## Ag2NiGaF8 (space group Cmmm, #65)
r2SCAN meta-GGA results
unit cell volume: 324.0 Å³
number of formula units Z: 2

## Sr2Ti2AsSbOF2 (space group I4mm, #107)
SevenNet-0 (machine-learned potential) results
unit cell volume: 343.0 Å³
number of atoms in the cell: 18

## YLuSi2O7 (space group C2, #5)
DFT (PBEsol) results
cell volume V: 279.7 Å³
number of atoms in the cell: 22

## YTi2Ga4 (space group I4/mmm, #139)
r2SCAN meta-GGA results
conventional cell volume (14 atoms): 247.5 Å³

## Zr4CrFe3 (space group P4/mmm)
r2SCAN meta-GGA results
remark: doubtful: the cell isn't fully relaxed
cell volume: 133.4 Å³
number of formula units Z: 1

## Nb4Ru4CN3 (space group I4mm, #107)
r2SCAN+rVV10 results
conventional cell volume: 286.9 Å³
number of atoms in the cell: 24

## TlHSe (space group P-1, #2)
HSE06+D3(BJ) results
conventional cell volume (6 atoms): 143.3 Å³

## Pd3PtZn2 (space group P4/mmm, #123)
r2SCAN meta-GGA results
cell volume: 85.63 Å³
number of atoms in the cell: 6

## ZrPdHg2 (space group P4/mmm, #123)
DFT-LDA results
unit cell volume: 74.89 Å³
number of atoms in the cell: 4

## Au2InBi (space group P-6m2, #187)
PET-OMat-S (machine-learned potential) results
conventional cell volume: 99.42 Å³
number of formula units Z: 1

## Ca2Pt2Ga (space group Immm)
r2SCAN meta-GGA results
volume of the unit cell (Z = 2): 211.1 Å³

## 3R-niobium(IV) selenide
DFT-LDA results
conventional cell volume (hexagonal axes, Z = 3): 185.9 Å³

## tetragonal hafnium(IV) oxide
DFT (PBEsol) results
volume of the unit cell (6 atoms): 64.75 Å³

## TiFe3Co2 (space group Cmmm)
EAM (force field) results
unit cell volume (12 atoms): 146.3 Å³
volume per atom: 12.19 Å³

## TaMn2C2 (space group R-3m, #166)
DFT (PBEsol) results
unit cell volume (hexagonal axes): 154.9 Å³
number of formula units Z: 3
volume per atom: 10.33 Å³

## Rb2OsO4 (space group P-62m, #189)
r2SCAN meta-GGA results
conventional cell volume (7 atoms): 124.0 Å³
volume per atom: 17.71 Å³

## CeLiBi (space group F-43m, #216)
DFT (PBE) results
unit-cell volume: 318.8 Å³
number of atoms in the cell: 12
volume per atom: 26.56 Å³

## CaLa2Co2 (space group P2/m, #10)
DFT (PBEsol) results
volume of the unit cell: 124.2 Å³
number of formula units Z: 1

## Ni3CuSn3 (space group Cm, #8)
r2SCAN+rVV10 results
unit cell volume: 225.2 Å³
number of atoms in the cell: 14
volume per atom: 16.09 Å³

## Ti3Zn (space group Pm-3m, #221)
DFT (PBE) results
cell volume V: 64.74 Å³
number of atoms in the cell: 4
volume per atom: 16.18 Å³

## Rb2SrZn2S4 (space group C2/m)
DFT (PBEsol) results
cell volume V: 463.5 Å³
number of formula units Z: 2

## NiHfSi2O7 (space group C2, #5)
r2SCAN+U results
cell volume V: 249.5 Å³
number of formula units Z: 2

## ordered Hf0.5Zr0.5O2 (space group I41md, #109)
r2SCAN meta-GGA results
unit cell volume (48 atoms): 537.6 Å³

## Ru3Ga (space group P63/mmc)
HSE06 hybrid DFT results
unit cell volume: 108.0 Å³
number of atoms in the cell: 8

## Bi4Te2Se (space group R-3m, #166)
PET-OMAD-S+D3(BJ) (machine-learned potential) results
volume of the unit cell (hexagonal axes): 639.8 Å³
number of atoms in the cell: 21
volume per atom: 30.47 Å³

## indium antimonate (space group P4/m, #83)
r2SCAN meta-GGA results
unit cell volume (Z = 4): 369.4 Å³

## Ba2YAg5S6 (space group C2/m, #12)
r2SCAN meta-GGA results
unit cell volume (28 atoms): 651.9 Å³

## LiEr3Ir2 (space group P4/mmm, #123)
r2SCAN meta-GGA results
volume of the conventional unit cell (Z = 1): 128.5 Å³

## Cu3Zn2Sb (space group P-3m1, #164)
DFT (PBEsol) results
volume of the conventional unit cell: 88.32 Å³
number of atoms in the cell: 6

## Ba4CoOS4 (space group P4/nmm, #129)
r2SCAN meta-GGA results
volume of the unit cell (20 atoms): 550.4 Å³

## Cs3Cu5O4 (space group C2/m, #12)
r2SCAN+U results
unit cell volume (24 atoms): 574.1 Å³

## ErNi4P2 (space group P42/mnm, #136)
r2SCAN meta-GGA results
cell volume: 175.6 Å³
number of formula units Z: 2